Formula & Symmetry & experimental value & Functional & Remark & Result \\
\hline
BaBS$_{3}$ & P1 & - & r2SCAN+rVV10 & - & E above hull 55 meV/atom; atomisation energy per atom 4.84 eV atom⁻¹; density 3.24 g/cm³ \\
orthorhombic bismuth titanate & Aea2 & density = 7.85 g/cm³ (orthorhombic) & DFT-r2SCAN & - & E above hull 14 meV/atom; atomisation energy per atom 5.29 eV atom⁻¹; density 7.80 g/cm³; formation energy per atom including spin-orbit coupling -2.177 eV atom⁻¹ \\
Li$_{5}$MoBr$_{8}$ (lithium molybdenum bromide) & Cmmm & - & r2SCAN+U & - & E above hull 0.0 meV/atom; density 3.85 g/cm³ \\
CaMgSb$_{2}$ (calcium magnesium antimonide) & Pnma & - & r2SCAN+rVV10 & - & E above hull 43 meV/atom; atomisation energy per atom 3.19 eV atom⁻¹; density 4.64 g/cm³; formation energy per atom including spin-orbit coupling -0.781 eV atom⁻¹ \\
YbBiCl$_{6}$ (ytterbium bismuth chloride) & C2 & - & r2SCAN+rVV10 & - & E above hull 14 meV/atom; atomisation energy per atom 3.38 eV atom⁻¹; density 4.14 g/cm³; formation energy per atom including spin-orbit coupling -1.759 eV atom⁻¹ \\
NbP2NCl12 & C2/c & - & r2SCAN+rVV10 & - & E above hull 0.0 meV/atom; atomisation energy per atom 3.29 eV atom⁻¹; density 2.42 g/cm³ \\
C9H5CrNO4 & P21/c & - & r2SCAN+rVV10 & - & E above hull 393 meV/atom; atomisation energy per atom 5.40 eV atom⁻¹; density 1.91 g/cm³ \\
K$_{3}$AmSi$_{2}$O$_{7}$ & Cmcm & - & DFT-r2SCAN & One compound that might be among its lowest competing phases, KAm9Si6O26 (structure by analogy, space group P3, with 42 atoms in its primitive cell), went uncalculated, so the energy above the hull may be too low & E above hull 6 meV/atom \\
C$_{9}$H$_{16}$B$_{10}$N$_{2}$ & P$\bar{1}$ & - & r2SCAN+rVV10 & - & E above hull 213 meV/atom; atomisation energy per atom 4.96 eV atom⁻¹; density 1.32 g/cm³ \\
LiAgHfCl6 & P-31c & - & DFT-r2SCAN & - & E above hull 0.0 meV/atom; atomisation energy per atom 3.87 eV atom⁻¹; density 3.97 g/cm³; formation energy per atom including spin-orbit coupling -1.799 eV atom⁻¹ \\
C$_{12}$H$_{24}$Cl$_{4}$CuN$_{6}$O$_{8}$S$_{2}$ & P$\bar{1}$ & - & r2SCAN+rVV10 & - & E above hull 207 meV/atom; atomisation energy per atom 4.27 eV atom⁻¹; density 1.90 g/cm³ \\
BaYCuTe$_{2}$S & Cmcm & - & r2SCAN+rVV10 & - & E above hull 14 meV/atom; atomisation energy per atom 4.78 eV atom⁻¹; density 5.79 g/cm³; formation energy per atom including spin-orbit coupling -1.639 eV atom⁻¹ \\
Tl$_{2}$CuCl$_{2}$F$_{2}$ & Cmce & - & r2SCAN+U+rVV10 & - & E above hull 5 meV/atom; density 6.53 g/cm³; formation energy per atom including spin-orbit coupling -1.416 eV atom⁻¹ \\
Ba$_{2}$GdUO$_{6}$ (barium gadolinium uranium oxide) & Fm$\bar{3}$m & - & r2SCAN+U & - & E above hull 35 meV/atom; density 7.44 g/cm³ \\
Rb$_{2}$Li$_{2}$PuO$_{4}$ (rubidium lithium plutonium oxide) & C2/m & - & r2SCAN+U & - & E above hull 0.0 meV/atom; density 6.01 g/cm³ \\
K$_{2}$SrMnF$_{6}$ (potassium strontium manganese fluoride) & P2$_{1}$/c & - & r2SCAN+U & - & E above hull 44 meV/atom; density 3.33 g/cm³ \\
NaCu2CmF8 & I422 & - & r2SCAN+U & - & E above hull 1 meV/atom; density 5.90 g/cm³; total moment μ$_{tot}$ 5 μB per formula unit; formation energy per atom including spin-orbit coupling -2.867 eV atom⁻¹ \\
PbCd$_{4}$O$_{5}$ (lead cadmium oxide) & I4/m & - & DFT-r2SCAN & - & E above hull 76 meV/atom; atomisation energy per atom 3.31 eV atom⁻¹; density 8.78 g/cm³; formation energy per atom including spin-orbit coupling -1.146 eV atom⁻¹ \\
ordered Cs$_{1.5}$Na$_{0.5}$HgF$_{4}$ & P$\bar{3}$m1 & - & DFT-r2SCAN & - & E above hull 85 meV/atom; atomisation energy per atom 3.12 eV atom⁻¹; density 5.54 g/cm³; formation energy per atom including spin-orbit coupling -2.327 eV atom⁻¹ \\
FeScF$_{6}$ (iron scandium fluoride) & R$\bar{3}$ & - & r2SCAN+U & - & E above hull 8 meV/atom; density 3.18 g/cm³ \\
K$_{2}$CoCl$_{2}$F$_{2}$ & C2/m & - & r2SCAN+U & - & E above hull 40 meV/atom; density 2.83 g/cm³ \\
C$_{26}$H$_{34}$N$_{4}$O$_{10}$ & P$\bar{1}$ & - & r2SCAN+rVV10 & - & E above hull 130 meV/atom; atomisation energy per atom 4.82 eV atom⁻¹; density 1.45 g/cm³ \\
Gd$_{6}$IrO$_{12}$ (gadolinium iridium oxide) & R$\bar{3}$ & - & DFT-r2SCAN & - & E above hull 0.0 meV/atom; atomisation energy per atom 6.59 eV atom⁻¹; density 8.25 g/cm³; formation energy per atom including spin-orbit coupling -3.154 eV atom⁻¹ \\
Rb2EuMgSb2 & P-4m2 & - & r2SCAN+rVV10 & - & E above hull 19 meV/atom; atomisation energy per atom 2.73 eV atom⁻¹; density 4.30 g/cm³; formation energy per atom including spin-orbit coupling -0.819 eV atom⁻¹ \\
AgHgGaBr$_{4}$ (silver mercury gallium bromide) & I$\bar{4}$ & - & r2SCAN+rVV10 & - & E above hull 38 meV/atom; atomisation energy per atom 2.49 eV atom⁻¹; density 5.69 g/cm³; formation energy per atom including spin-orbit coupling -0.635 eV atom⁻¹ \\
C$_{6}$H$_{4}$Cl$_{2}$N$_{2}$O & C2/c & - & r2SCAN+rVV10 & - & E above hull 250 meV/atom; atomisation energy per atom 4.91 eV atom⁻¹; density 1.85 g/cm³ \\
Cs$_{2}$ZnSnCl$_{6}$ (cesium zinc tin chloride) & Fm$\bar{3}$m & - & r2SCAN+rVV10 & - & E above hull 28 meV/atom; atomisation energy per atom 3.23 eV atom⁻¹; density 3.84 g/cm³; formation energy per atom including spin-orbit coupling -1.769 eV atom⁻¹ \\
Ba$_{4}$Mg(CN$_{2}$)$_{4}$F$_{2}$ & P2$_{1}$/c & - & DFT-r2SCAN & - & E above hull 0.0 meV/atom; atomisation energy per atom 5.67 eV atom⁻¹; density 4.47 g/cm³ \\
Ba$_{2}$FeScO$_{5}$ (barium iron scandium oxide) & P2$_{1}$/m & - & r2SCAN+U & - & E above hull 0.0 meV/atom; density 5.43 g/cm³ \\
CuTeSCl & P21/c & - & r2SCAN+rVV10 & - & E above hull 7 meV/atom; atomisation energy per atom 3.15 eV atom⁻¹; density 4.49 g/cm³; formation energy per atom including spin-orbit coupling -0.395 eV atom⁻¹ \\
RbFeF3 & Cmmm & - & r2SCAN+U & - & E above hull 6 meV/atom; density 4.54 g/cm³ \\
C$_{6}$H$_{8}$N$_{4}$O$_{2}$ & P2$_{1}$/c & - & r2SCAN+rVV10 & - & E above hull 161 meV/atom; atomisation energy per atom 4.79 eV atom⁻¹; density 1.81 g/cm³ \\